Calculations on YBaB12 in P4/mmm with r²SCAN yield an interband ε2 (3 eV) of 4.8 and an interband ε2 (5 eV) of 8.6. Calculations on IrLiRbF6 in P312 with TASK yield a net magnetic moment of 0.11 μB/atom. With r²SCAN with HSE06 band edges, we obtain for a substitutional Si impurity at the N site in α-triphosphorus pentanitride in C2/c (Wyckoff position 8f (0.14, 0.36, 0.9), chemical potentials set by the host's decomposition products) a formation energy with Fermi level at valence band top (charge +3) of 4.27 eV, a formation energy with Fermi level at valence band top (charge +2) of 4.63 eV, a formation energy with Fermi level at valence band top (charge +1) of 5.62 eV, a formation energy with Fermi level at valence band top (charge 0) of 6.78 eV and a formation energy with Fermi level at valence band top (charge -1) of 8.50 eV. Calculations on VBaCsS4 in Pnma with r²SCAN+rVV10 yield an isochoric specific heat at 298 K of 0.352 J/(g K). With r²SCAN+rVV10, we obtain for MgCr2S4 in P-3m1 an energy above hull of 89 meV/atom, a cohesive energy of 4.25 eV/atom and a density of 3.49 g/cm³. With r²SCAN, we obtain for Al2Au2AgSr in P-3m1 an interband ε2 (3 eV) of 10 and an interband ε2 (5 eV) of 3.9. When BaTiO3 (P4mm) is measured, the linear thermal expansion coefficient is 6 10⁻⁶/K (273 to 323 K) and the linear thermal expansion coefficient is 6.2 10⁻⁶/K (single crystal, along c, 277 to 293 K). When BaTiO3 (tetragonal perovskite, P4mm) is measured, the Grüneisen parameter is 1 (293 K). With GGA-PBEsol, we obtain for rhombohedral BaTiO3 in R3m (remark: doubtful: two programs disagree under PBEsol) a mean linear thermal expansion coefficient at 300 K of 6.568 10⁻⁶/K, a thermal expansion coefficient along the c axis at 300 K of 4.626 10⁻⁶/K and a mean Grüneisen parameter at 300 K of 0.923. With r²SCAN, we obtain for In4Au3Sr in P4/mmm a resistivity times mean free path along worst axis of 23.1 ×10⁻¹⁶ Ω m². With r²SCAN, we obtain for WCr5Ir6 in P2/m an electrons per atom (filled shells, W 5d) of 4.8, a band centre from the Fermi level (filled shells, W 5d) of -3.54 eV, an electrons per atom (filled shells, Cr 3d) of 5.0, a band centre from the Fermi level (filled shells, Cr 3d) of -2.04 eV, an electrons per atom (filled shells, Ir 5d) of 7.9 and a band centre from the Fermi level (filled shells, Ir 5d) of -3.32 eV. With r²SCAN with HSE06 band edges, we obtain for Sb vacancy in Bi2CuSbO6 in P21/c (in the growth that favours it most) (remark: further charges may be stable) a formation energy with Fermi level in mid gap of 0.09 eV. Calculations on Ag2CsP in I4_1/amd with r²SCAN yield a volume of 36.7 Å³/atom. Calculations on Ru5Ti2GeB2 in P4/mbm with r²SCAN yield a permittivity at 633 nm (ε1) of 17 and a permittivity at 633 nm (ε2) of 29.